## CoAu6Si in P4/mmm
DFT-LDA results
total spin moment: 0.00 μB per formula unit